* B2 N2 Ni1 Rh1 Y2 [No. 115]: r2SCAN L* (CIELAB colour) 66, CIE 1976 a* coordinate 7, CIELAB b* (+ yellow, − blue) 2, chroma C* 7
* Au4 Zn3 [No. 166]: r2SCAN L* (CIELAB colour) 91, CIE 1976 a* coordinate 5, CIELAB b* (+ yellow, − blue) 7, chroma C* 8
* Al1 Mg14 Sb1 [No. 187]: r2SCAN L* (CIELAB colour) 94, CIE 1976 a* coordinate 0.00, CIELAB b* (+ yellow, − blue) 0.00, chroma C* 0.00
* Cu3 La2 Ru1 [No. 8]: r2SCAN L* (CIELAB colour) 81, CIE 1976 a* coordinate 1, CIELAB b* (+ yellow, − blue) 1, chroma C* 2
* ZrNiAl [Pnma]: r2SCAN L* (CIELAB colour) 75, CIE 1976 a* coordinate 0.00, CIELAB b* (+ yellow, − blue) 3, chroma C* 3
* Ni2RhPt [I-4m2]: r2SCAN L* (CIELAB colour) 88, CIE 1976 a* coordinate -1, CIELAB b* (+ yellow, − blue) 5, chroma C* 5
* Au1 Hf1 Nb1 Zr1 [No. 99]: r2SCAN L* (CIELAB colour) 79, CIE 1976 a* coordinate 1, CIELAB b* (+ yellow, − blue) 5, chroma C* 5
* MnCoSi [P-62m]: r2SCAN L* (CIELAB colour) 80, CIE 1976 a* coordinate -3, CIELAB b* (+ yellow, − blue) -3, chroma C* 4
* Ba2Au3Sb [Fmmm]: r2SCAN L* (CIELAB colour) 71, CIE 1976 a* coordinate 5, CIELAB b* (+ yellow, − blue) 3, chroma C* 6
* YNbCo4B4 [P4/mmm]: r2SCAN L* (CIELAB colour) 76, CIE 1976 a* coordinate 2, CIELAB b* (+ yellow, − blue) 3, chroma C* 4
* La1 Ni2 P2 Sr1 [No. 164]: r2SCAN L* (CIELAB colour) 72, CIE 1976 a* coordinate 5, CIELAB b* (+ yellow, − blue) 17, chroma C* 18
* Ca4LaPd5 [P4/mmm]: r2SCAN L* (CIELAB colour) 82, CIE 1976 a* coordinate -2, CIELAB b* (+ yellow, − blue) 16, chroma C* 16
* Fe1 Y2 Zn1 [No. 123]: r2SCAN L* (CIELAB colour) 69, CIE 1976 a* coordinate 2, CIELAB b* (+ yellow, − blue) -3, chroma C* 4
* Au3 Ca2 Sn1 Zn4 [No. 115]: r2SCAN L* (CIELAB colour) 87, CIE 1976 a* coordinate -5, CIELAB b* (+ yellow, − blue) 4, chroma C* 6
* Ba1 Ge1 Ir1 Sn1 [No. 129]: r2SCAN L* (CIELAB colour) 76, CIE 1976 a* coordinate 1, CIELAB b* (+ yellow, − blue) 13, chroma C* 13
* tantalum diphosphide [No. 12]: r2SCAN L* (CIELAB colour) 74, CIE 1976 a* coordinate -1, CIELAB b* (+ yellow, − blue) 2, chroma C* 2
* RbAu4In2 [I4/mcm]: r2SCAN L* (CIELAB colour) 79, CIE 1976 a* coordinate -1, CIELAB b* (+ yellow, − blue) 2, chroma C* 2
* La4SnSbSe2 [P2/m]: r2SCAN+rVV10 L* (CIELAB colour) 64, CIE 1976 a* coordinate -3, CIELAB b* (+ yellow, − blue) 0.00, chroma C* 3
* Ti4ZnAlC2 [P-6m2]: r2SCAN L* (CIELAB colour) 71, CIE 1976 a* coordinate 2, CIELAB b* (+ yellow, − blue) -4, chroma C* 5
* B4 Co4 Ta1 Y1 [No. 123]: r2SCAN L* (CIELAB colour) 77, CIE 1976 a* coordinate 2, CIELAB b* (+ yellow, − blue) 3, chroma C* 4
* Mo1 Rh3 Ti4 [No. 139]: r2SCAN L* (CIELAB colour) 82, CIE 1976 a* coordinate -3, CIELAB b* (+ yellow, − blue) 1, chroma C* 3
* N1 Si1 Ti3 [No. 63]: r2SCAN L* (CIELAB colour) 75, CIE 1976 a* coordinate 3, CIELAB b* (+ yellow, − blue) 3, chroma C* 4
* Cu2 Pd5 Pt5 [No. 12]: r2SCAN L* (CIELAB colour) 88, CIE 1976 a* coordinate 0.00, CIELAB b* (+ yellow, − blue) 4, chroma C* 4
* S2 Sc3 Te2 [No. 12]: r2SCAN L* (CIELAB colour) 62, CIE 1976 a* coordinate -1, CIELAB b* (+ yellow, − blue) -1, chroma C* 1